DFT results

formula; symmetry; theory; result; measured
Zr2Ru5Si3; Cmc21; r2SCAN; "energy above hull 50 meV/atom; cohesive energy 6.42 eV/atom; states at Fermi level 0.62 per eV per atom; unenhanced Sommerfeld coefficient 14.7 mJ/(mol K²); density 8.65 g/cm³"; -
rhombohedral TmRb₂Te₃O₁₂; R3̄m; r2SCAN; "energy above hull 22 meV/atom; states at Fermi level 0.32 per eV per atom; unenhanced Sommerfeld coefficient 13.5 mJ/(mol K²); density 5.36 g/cm³; net moment without 4f moments 1 μB per formula unit; formation energy with spin-orbit coupling -1.616 eV/atom"; -
orthorhombic Au₃PdBa₄; Pmm2; r2SCAN; "energy above hull 4 meV/atom; cohesive energy 3.55 eV/atom; states at Fermi level 0.69 per eV per atom; unenhanced Sommerfeld coefficient 12.96 mJ/(mol K²); density 7.85 g/cm³; formation energy with spin-orbit coupling -0.729 eV/atom"; -
orthorhombic Pt₄LaSi; Cmcm; r2SCAN; "energy above hull 121 meV/atom; cohesive energy 6.17 eV/atom; states at Fermi level 0.33 per eV per atom; unenhanced Sommerfeld coefficient 4.68 mJ/(mol K²); density 14.85 g/cm³; formation energy with spin-orbit coupling -0.907 eV/atom"; -
La3Cu7Si4; C2/m; r2SCAN; "energy above hull 126 meV/atom; cohesive energy 4.51 eV/atom; states at Fermi level 0.36 per eV per atom; unenhanced Sommerfeld coefficient 11.8 mJ/(mol K²); density 6.66 g/cm³"; -
orthorhombic manganese aluminum (MnAl); Pmma; r2SCAN; "energy above hull 11 meV/atom; cohesive energy 3.72 eV/atom; states at Fermi level 0.40 per eV per atom; unenhanced Sommerfeld coefficient 1.86 mJ/(mol K²); density 4.87 g/cm³"; MnAl (τ (L1_0), P4/mmm): density = 5.2 g/cm³
rhombohedral Zn₈AuY₃; R3m; r2SCAN; "energy above hull 111 meV/atom; cohesive energy 2.66 eV/atom; states at Fermi level 0.43 per eV per atom; unenhanced Sommerfeld coefficient 12.2 mJ/(mol K²); density 7.64 g/cm³; formation energy with spin-orbit coupling -0.368 eV/atom"; -
monoclinic RhLa₄; Pm; r2SCAN; "energy above hull 21 meV/atom; cohesive energy 4.59 eV/atom; states at Fermi level 1.09 per eV per atom; unenhanced Sommerfeld coefficient 12.90 mJ/(mol K²); density 6.56 g/cm³"; -
orthorhombic Ta₄SiC₂; Cmcm; r2SCAN; "energy above hull 65 meV/atom; cohesive energy 8.02 eV/atom; states at Fermi level 0.30 per eV per atom; unenhanced Sommerfeld coefficient 4.97 mJ/(mol K²); density 13.71 g/cm³; formation energy with spin-orbit coupling -0.635 eV/atom"; -
rhombohedral Fe₉W₂Zr; R3̄m; r2SCAN; "energy above hull 131 meV/atom; cohesive energy 5.23 eV/atom; states at Fermi level 0.56 per eV per atom; unenhanced Sommerfeld coefficient 16.0 mJ/(mol K²); density 10.07 g/cm³; formation energy with spin-orbit coupling 0.078 eV/atom"; -
FeTi3Te6; R-3; r2SCAN; "energy above hull 62 meV/atom; cohesive energy 3.92 eV/atom; states at Fermi level 0.37 per eV per atom; unenhanced Sommerfeld coefficient 8.6 mJ/(mol K²); density 6.32 g/cm³; formation energy with spin-orbit coupling -0.676 eV/atom"; -
tetragonal ZnIrZr₄; I422; r2SCAN; "energy above hull 44 meV/atom; cohesive energy 5.67 eV/atom; states at Fermi level 0.95 per eV per atom; unenhanced Sommerfeld coefficient 13.38 mJ/(mol K²); density 8.67 g/cm³; formation energy with spin-orbit coupling -0.447 eV/atom"; -
trigonal PaTl₂Rb₃O₆; P3̄m1; r2SCAN; "energy above hull 109 meV/atom; cohesive energy 4.42 eV/atom; states at Fermi level 0.16 per eV per atom; unenhanced Sommerfeld coefficient 4.6 mJ/(mol K²); density 6.45 g/cm³; formation energy with spin-orbit coupling -1.940 eV/atom"; -
orthorhombic Ga₃La₃Ge; Imm2; r2SCAN; "energy above hull 58 meV/atom; cohesive energy 4.26 eV/atom; states at Fermi level 0.61 per eV per atom; unenhanced Sommerfeld coefficient 10.01 mJ/(mol K²); density 6.33 g/cm³"; -
La3NiAl3Ge2; P-62m; r2SCAN; "energy above hull 87 meV/atom; cohesive energy 4.59 eV/atom; states at Fermi level 0.45 per eV per atom; unenhanced Sommerfeld coefficient 9.45 mJ/(mol K²); density 5.81 g/cm³"; -
CaZrNi2As2; P63/mmc; r2SCAN; "energy above hull 0.0 meV/atom; cohesive energy 4.77 eV/atom; states at Fermi level 0.36 per eV per atom; unenhanced Sommerfeld coefficient 5.04 mJ/(mol K²); density 6.29 g/cm³"; -
orthorhombic IrCo₃; Pmmn; r2SCAN; "energy above hull 19 meV/atom; cohesive energy 5.31 eV/atom; states at Fermi level 0.76 per eV per atom; unenhanced Sommerfeld coefficient 7.16 mJ/(mol K²); density 13 g/cm³; formation energy with spin-orbit coupling 0.017 eV/atom"; -
monoclinic Cr₃Mo₂C₂; C2/m; r2SCAN; "energy above hull 139 meV/atom; cohesive energy 5.23 eV/atom; states at Fermi level 0.60 per eV per atom; unenhanced Sommerfeld coefficient 9.94 mJ/(mol K²); density 8.41 g/cm³"; -
orthorhombic CoCrTa; Amm2; r2SCAN; "energy above hull 111 meV/atom; cohesive energy 5.42 eV/atom; states at Fermi level 0.99 per eV per atom; unenhanced Sommerfeld coefficient 6.99 mJ/(mol K²); density 12.24 g/cm³; formation energy with spin-orbit coupling -0.032 eV/atom"; -
rhombohedral Nb₃C₂; R3̄c; r2SCAN; "energy above hull 41 meV/atom; cohesive energy 7.52 eV/atom; states at Fermi level 0.55 per eV per atom; unenhanced Sommerfeld coefficient 6.55 mJ/(mol K²); density 7.73 g/cm³"; -
AgCu3Cr4O12; Im-3; r2SCAN+U; "energy above hull 41 meV/atom; states at Fermi level 0.36 per eV per atom; unenhanced Sommerfeld coefficient 16.8 mJ/(mol K²); density 6.13 g/cm³"; -
CaPt3Ge2; P6/mmm; r2SCAN; "energy above hull 105 meV/atom; cohesive energy 5.18 eV/atom; states at Fermi level 0.61 per eV per atom; unenhanced Sommerfeld coefficient 8.70 mJ/(mol K²); density 11.81 g/cm³; formation energy with spin-orbit coupling -0.669 eV/atom"; -
orthorhombic Au₅Cs₇H₂; Immm; r2SCAN; "energy above hull 54 meV/atom; cohesive energy 2.18 eV/atom; states at Fermi level 0.47 per eV per atom; unenhanced Sommerfeld coefficient 15.4 mJ/(mol K²); density 6.02 g/cm³; formation energy with spin-orbit coupling -0.255 eV/atom"; -
NbWMo; C2/m; r2SCAN; "energy above hull 37 meV/atom; cohesive energy 6.75 eV/atom; states at Fermi level 0.46 per eV per atom; unenhanced Sommerfeld coefficient 3.24 mJ/(mol K²); density 12.57 g/cm³; formation energy with spin-orbit coupling -0.060 eV/atom"; -